At the r2SCAN meta-GGA level, Heusler Ni2FeAl shows a ⟨q_Bader⟩(Ni) of -1.10 e, a ⟨q_Bader⟩(Fe) of 0.38 e and a ⟨q_Bader⟩(Al) of 1.82 e.